DFT results

Ta4C3 (C2/m) | r²SCAN | density of states at the Fermi level with spin-orbit coupling: 0.33 per eV per atom | cohesive energy per atom with spin-orbit coupling (SOC): 8.18 eV/atom
orthorhombic Ga3 Pt2 Zn1 (Pmc2_1) | r²SCAN | density of states at the Fermi level with spin-orbit coupling: 0.19 per eV per atom
TaMoIrPt (Pmmm) | r²SCAN | density of states at the Fermi level with spin-orbit coupling: 0.44 per eV per atom
tetragonal Ga1 Pt1 Ti2 (P4/mmm) | r²SCAN | density of states at the Fermi level with spin-orbit coupling: 0.59 per eV per atom
Rh6PdPt (C2/m) | r²SCAN | density of states at the Fermi level with spin-orbit coupling: 1.36 per eV per atom
monoclinic Hf2 Nb3 P2 (C2/m) | r²SCAN | density of states at the Fermi level with spin-orbit coupling: 0.45 per eV per atom | cohesive energy per atom with spin-orbit coupling (SOC): 6.28 eV/atom
monoclinic Bi1 In7 Sn5 (Cm) | r²SCAN | density of states at the Fermi level with spin-orbit coupling: 0.43 per eV per atom
monoclinic Ir3 Mg1 P2 (C2/m) | r²SCAN | density of states at the Fermi level with spin-orbit coupling: 0.25 per eV per atom | cohesive energy per atom with spin-orbit coupling (SOC): 5.14 eV/atom
Au3ZnGa (P21/m) | r²SCAN | density of states at the Fermi level with spin-orbit coupling: 0.25 per eV per atom
tetragonal Ga6 Hf1 Ta1 (P4/mmm) | r²SCAN | density of states at the Fermi level with spin-orbit coupling: 0.15 per eV per atom
SrIr2Sn2 (I4/mmm) | r²SCAN | density of states at the Fermi level with spin-orbit coupling: 0.65 per eV per atom
trigonal C2 In2 Ta3 Ti1 (P3m1) | r²SCAN | density of states at the Fermi level with spin-orbit coupling: 0.38 per eV per atom